Simulation summary

1. In5Ga4Sn (Cm): DFT-r2SCAN atomization energy per atom 2.58 eV atom⁻¹, density of states at the Fermi energy 0.39 per eV per atom, γ_bare 9.1 mJ/(mol K²), theoretical density 6.75 g/cc, energy of formation including the spin-orbit interaction 0.081 eV atom⁻¹
2. TiWGe (Pnma): DFT-r2SCAN formation energy relative to the convex hull 61 meV/atom, atomization energy per atom 5.90 eV atom⁻¹, density of states at the Fermi energy 0.43 per eV per atom, γ_bare 3.03 mJ/(mol K²), theoretical density 10.65 g/cc, energy of formation including the spin-orbit interaction -0.382 eV atom⁻¹
3. RhAsTe (Pmn2_1): DFT-PBEsol lowest ω_opt(Γ) (< 0 if imaginary) 102.5 1/cm, average linear thermal expansion coefficient at 300 K 7.466 ppm/°C, Grüneisen γ(300 K) 1.510, isobaric heat capacity at 300 K 71.19 J/(mol K), third-law entropy at 298.15 K 94.26 J/(mol K)
4. Ra4RhI4 (C2/m): r2SCAN+rVV10 formation energy relative to the convex hull 39 meV/atom, atomization energy per atom 3.41 eV atom⁻¹, density of states at the Fermi energy 0.27 per eV per atom, γ_bare 5.76 mJ/(mol K²), theoretical density 5.89 g/cc, energy of formation including the spin-orbit interaction -1.362 eV atom⁻¹
5. zinc metagermanate (ZnGeO3) (C2/c): DFT-r2SCAN isochoric molar heat capacity at 50 K 14.5 J/(mol K), isochoric molar heat capacity at 100 K 40.0 J/(mol K), isochoric molar heat capacity at 200 K 74.0 J/(mol K), isochoric molar heat capacity at 298 K 93.0 J/(mol K), isochoric molar heat capacity at 600 K 114.0 J/(mol K), isochoric molar heat capacity at 1000 K 120.5 J/(mol K)
6. yttrium hexacyanocobaltate (YCo(CN)6) (P6_3/mmc): DFT-r2SCAN phonon entropy at 50 K 25 J/(mol K), phonon entropy at 100 K 80 J/(mol K), phonon entropy at 200 K 185 J/(mol K), phonon entropy at 298 K 272 J/(mol K), phonon entropy at 600 K 458 J/(mol K), phonon entropy at 1000 K 612 J/(mol K)
7. NaLiSiF6 (P312): DFT-r2SCAN isochoric molar heat capacity at 50 K 27.0 J/(mol K), isochoric molar heat capacity at 100 K 69.3 J/(mol K), isochoric molar heat capacity at 200 K 134.1 J/(mol K), isochoric molar heat capacity at 298 K 170.1 J/(mol K), isochoric molar heat capacity at 600 K 207.0 J/(mol K), isochoric molar heat capacity at 1000 K 217.8 J/(mol K)
8. RuNi2Pt2Pd (P4/mmm): PBEsol+DMFT electronic heat capacity coefficient 33.468 mJ/(mol K²)
9. LaCuO2 (P6_3/mmc): DFT-r2SCAN isochoric molar heat capacity at 50 K 23.6 J/(mol K), isochoric molar heat capacity at 100 K 47.2 J/(mol K), isochoric molar heat capacity at 200 K 72.4 J/(mol K), isochoric molar heat capacity at 298 K 84.0 J/(mol K), isochoric molar heat capacity at 600 K 94.8 J/(mol K), isochoric molar heat capacity at 1000 K 98.0 J/(mol K)
10. Na3TcBr8 (C222): r2SCAN+rVV10 formation energy relative to the convex hull 84 meV/atom, atomization energy per atom 2.88 eV atom⁻¹, density of states at the Fermi energy 0.31 per eV per atom, γ_bare 8.8 mJ/(mol K²), theoretical density 3.80 g/cc
11. BaAuSn (Imm2): DFT-r2SCAN formation energy relative to the convex hull 0.0 meV/atom, atomization energy per atom 3.71 eV atom⁻¹, density of states at the Fermi energy 0.27 per eV per atom, γ_bare 1.92 mJ/(mol K²), theoretical density 8.53 g/cc, energy of formation including the spin-orbit interaction -0.810 eV atom⁻¹
12. Li3Ce2ThSe6 (C2/m): DFT-r2SCAN formation energy relative to the convex hull 38 meV/atom, atomization energy per atom 4.66 eV atom⁻¹, density of states at the Fermi energy 0.62 per eV per atom, γ_bare 17.5 mJ/(mol K²), theoretical density 5.55 g/cc, energy of formation including the spin-orbit interaction -1.843 eV atom⁻¹
13. Zr2Ni2Sn (Cmmm), -0.75% biaxial strain in the (010) plane: PBEsol+DMFT electronic heat capacity coefficient 7.525 mJ/(mol K²)
14. Co4CuSe8 (F-43m): PBEsol+DMFT electronic heat capacity coefficient 24.86 mJ/(mol K²)
15. BaSrAg2As2 (P-3m1): r2SCAN+rVV10 phonon entropy at 50 K 42.0 J/(mol K), phonon entropy at 100 K 111.0 J/(mol K), phonon entropy at 200 K 202.8 J/(mol K), phonon entropy at 298 K 260.4 J/(mol K), phonon entropy at 600 K 363.6 J/(mol K), phonon entropy at 1000 K 439.2 J/(mol K)
16. zinc oxide (ZnO) (P3m1): DFT-r2SCAN isochoric molar heat capacity at 50 K 8.0 J/(mol K), isochoric molar heat capacity at 100 K 18.0 J/(mol K), isochoric molar heat capacity at 200 K 32.4 J/(mol K), isochoric molar heat capacity at 298 K 39.8 J/(mol K), isochoric molar heat capacity at 600 K 47.0 J/(mol K), isochoric molar heat capacity at 1000 K 48.8 J/(mol K) [observed: ZnO (wurtzite, P63mc): heat capacity 40.2 J/(mol K) (298 K)]
17. MgGa2Te4 (R-3m): r2SCAN+rVV10 isochoric molar heat capacity at 50 K 75.6 J/(mol K), isochoric molar heat capacity at 100 K 126.7 J/(mol K), isochoric molar heat capacity at 200 K 158.9 J/(mol K), isochoric molar heat capacity at 298 K 167.3 J/(mol K), isochoric molar heat capacity at 600 K 172.9 J/(mol K), isochoric molar heat capacity at 1000 K 173.6 J/(mol K)
18. TiV2C2 (Immm): r2SCAN, quasi-harmonic to first order, at constant pressure, with the electrons' part, if any heat capacity at constant pressure at 300 K (r2SCAN) 89.5 J/(mol K)
19. HoMnGe (Pnma): DFT-r2SCAN formation energy relative to the convex hull 0.0 meV/atom, density of states at the Fermi energy 0.82 per eV per atom, γ_bare 5.79 mJ/(mol K²), theoretical density 8.30 g/cc, M_tot (excl. 4f) 0.00 μB per formula unit
20. Y2RuZn4 (P4/nmm): DFT-r2SCAN formation energy relative to the convex hull 0.0 meV/atom, atomization energy per atom 3.35 eV atom⁻¹, density of states at the Fermi energy 0.13 per eV per atom, γ_bare 2.24 mJ/(mol K²), theoretical density 7.12 g/cc
21. Ca2PtZn2 (C2/c): DFT-r2SCAN formation energy relative to the convex hull 42 meV/atom, atomization energy per atom 3.16 eV atom⁻¹, density of states at the Fermi energy 0.40 per eV per atom, γ_bare 4.75 mJ/(mol K²), theoretical density 6.24 g/cc, energy of formation including the spin-orbit interaction -0.586 eV atom⁻¹
22. ZrIn3 (I4/mmm): DFT-r2SCAN formation energy relative to the convex hull 0.0 meV/atom, atomization energy per atom 3.55 eV atom⁻¹, density of states at the Fermi energy 0.28 per eV per atom, γ_bare 2.64 mJ/(mol K²), theoretical density 8.12 g/cc
23. Cu2V6O15 (P-1): DFT-r2SCAN formation energy relative to the convex hull 0.0 meV/atom, atomization energy per atom 5.70 eV atom⁻¹, density of states at the Fermi energy 0.16 per eV per atom, γ_bare 8.5 mJ/(mol K²), theoretical density 4.20 g/cc
24. Sc5Rh2Al4 (Pbam): DFT-r2SCAN formation energy relative to the convex hull 31 meV/atom, atomization energy per atom 4.85 eV atom⁻¹, density of states at the Fermi energy 0.48 per eV per atom, γ_bare 12.4 mJ/(mol K²), theoretical density 4.38 g/cc